First-principles data

CuPt (Pmma, No. 51) / HSE06 hybrid DFT / unit cell volume: 54.41 Å³ / number of atoms in the cell: 4 / volume per atom: 13.60 Å³
Mg2Pb2SnS5 (R3m, No. 160) / r2SCANh / cell volume (hexagonal axes, Z = 3): 676.5 Å³